| Compound | Space group | Theory | Remark | Result |
|---|---|---|---|---|
| C15 PrPt2 | - | r²SCAN+D4 | - | volume of the unit cell (24 atoms) 468.7 Å³ |
| RbNaO | P4/nmm | DFT (r2SCAN) | - | volume of the unit cell 106.6 Å³; number of formula units Z 2 |
| SiGeO4 | I-4m2 | rigid-ion Morse (force field) | - | volume of the unit cell 114.9 Å³; number of formula units Z 2 |
| InGa5Sb3As3 | P3m1 | optB88-vdW | - | volume of the unit cell (Z = 1) 340.6 Å³ |
| TiRhGe | P63/mmc | PET-OMAD-S (machine-learned potential) | - | volume of the unit cell (6 atoms) 85.93 Å³; volume per atom 14.32 Å³ |
| chalcopyrite CuInS2 | I-42d | vdW-DF3-opt2 | - | volume of the unit cell 341.6 Å³; number of atoms in the cell 16; volume per atom 21.35 Å³ |
| CrFeCoCd | F-43m | PET-OMat-S (machine-learned potential) | - | volume of the unit cell (16 atoms) 233.9 Å³; volume per atom 14.62 Å³ |
| La3Al | Pm-3m | PET-OMat-S (machine-learned potential) | - | volume of the unit cell 123.4 Å³; number of formula units Z 1 |
| Sc6Bi5Te | P-62m | DFT (r2SCAN) | - | volume of the unit cell (12 atoms) 328.4 Å³; volume per atom 27.37 Å³ |
| TiMo3 | Cmcm | DFT (PBEsol) | - | volume of the unit cell (16 atoms) 243.8 Å³ |
| IrCuIn4 | P4/mmm | OFR2 | - | volume of the unit cell (6 atoms) 124.8 Å³ |
| Fe2CoO3 | I4/mmm | DFT (PBEsol) | - | volume of the unit cell (Z = 2) 113.5 Å³ |
| Sr2GaMnO5F | Pmmm | PET-OMat-S (machine-learned potential) | not the ground state | volume of the unit cell 120.6 Å³; number of formula units Z 1 |
| La4Ge2Sb | I-42d | DFT (r2SCAN) | - | volume of the unit cell (28 atoms) 860.7 Å³; volume per atom 30.74 Å³ |
| Pd6In2As | P-62m | DFT (r2SCAN) | - | volume of the unit cell (Z = 1) 148.2 Å³ |
| SrCu | I4/mmm | PET-OMAD-S (machine-learned potential) | - | volume of the unit cell 504.5 Å³; number of atoms in the cell 16 |
| InB3N4 | P-43m | DFT (PBEsol) | - | volume of the unit cell 63.99 Å³; number of formula units Z 1; volume per atom 7.998 Å³ |
| Ta6C3N | R3 | DFT (r2SCAN) | - | volume of the unit cell (hexagonal axes, Z = 3) 381.0 Å³ |
| WTi2Al3 | Amm2 | DFT (r2SCAN) | - | volume of the unit cell 187.7 Å³; number of atoms in the cell 12 |
| Co2ZrGe2 | I4/mmm | DFT (PBEsol) | - | volume of the unit cell 141.7 Å³; number of formula units Z 2 |
| AlIn5P5As | P1 | PET-OMAD-S (machine-learned potential) | - | volume of the unit cell (Z = 1) 299.0 Å³ |
| InNaO | P4/mmm | rev-vdW-DF2 | - | volume of the unit cell 51.78 Å³; number of atoms in the cell 3 |
| HgCdSBr | Cmmm | vdW-DF2 | - | volume of the unit cell 1013 Å³; number of atoms in the cell 32 |
| Ru3Pt | Pmm2 | DFT (PBEsol) | - | volume of the unit cell (4 atoms) 54.94 Å³; volume per atom 13.74 Å³ |
| KNiRhCl6 | P-31c | PET-OMat-S (machine-learned potential) | - | volume of the unit cell (18 atoms) 473.0 Å³ |
| K2CuAs | Cmcm | DFT (r2SCAN) | - | volume of the unit cell 443.8 Å³; number of atoms in the cell 16; volume per atom 27.74 Å³ |
| zinc metagermanate ilmenite | - | SevenNet-0 (machine-learned potential) | - | volume of the unit cell (hexagonal axes, Z = 6) 310.5 Å³; volume per atom 10.35 Å³ |
| SnCd3Se2Te2 | Pm | rVV10 | - | volume of the unit cell 222.4 Å³; number of formula units Z 1 |
| NdCoSeO6 | P-31c | PBE+U | - | volume of the unit cell (Z = 2) 216.5 Å³ |
| LaRh2Ir3 | P6/mmm | DFT (r2SCAN) | - | volume of the unit cell (6 atoms) 105.2 Å³ |
| SrMg3GeN4 | Cm | r²SCANh | - | volume of the unit cell (Z = 2) 234.4 Å³ |
| BaSrH3Br | C2/m | DFT (PBEsol) | - | volume of the unit cell (24 atoms) 456.0 Å³ |